DFT results

We ran PET-OMat-S (machine-learned potential) on MnNi7 (Cmmm, no. 65) and found that its unit cell volume is 176.3 Å³ and its number of formula units Z is 2. We ran HSE06 hybrid DFT on ScRuC2 (P4/nmm, no. 129) and found that its unit cell volume is 92.17 Å³ and its number of formula units Z is 2.